Computed values

Within DFT (r2SCAN), MgAlBO4 (Pnma) (at 300 K) is found to have a force from third-order IFCs as % of that from second-order IFCs at classical thermal displacements of 11, a percent 4-phonon contribution to τ⁻¹ of heat-carrying phonons of 3 and a coherences' conductivity κC as a percentage of total lattice thermal conductivity of 3.